First-principles data

At the PBE level, tetragonal KCoF₃ (potassium cobalt fluoride) [P4/mmm, no. 123] shows a formation energy of -2.17 eV/atom.
According to r2SCAN, tetragonal Co₂BaP₄ [I4/mmm, no. 139] has a magnetic moment of 0.00 μB/atom.
According to PBE, CrAsS [Pmn21] has a formation energy of -0.36 eV/atom.
According to r2SCAN, cubic SnPtHf [F4̄3m, no. 216] has a formation energy of -1.08 eV/atom.